BaMgAu<sub>2</sub>Ga (No. 119) / DFT (r2SCAN) / energy above hull 47 meV/atom / cohesive energy 3.33 eV/atom / states at Fermi level 0.47 per eV per atom / unenhanced Sommerfeld coefficient 5.55 mJ/(mol K²) / density 8.65 g/cm³ / formation energy with spin-orbit coupling -0.655 eV/atom
Pd<sub>2</sub>Pt<sub>3</sub>Ga (No. 12) / DFT (r2SCAN) / energy above hull 70 meV/atom / cohesive energy 4.95 eV/atom / states at Fermi level 0.98 per eV per atom / unenhanced Sommerfeld coefficient 13.86 mJ/(mol K²) / density 16.03 g/cm³ / formation energy with spin-orbit coupling -0.259 eV/atom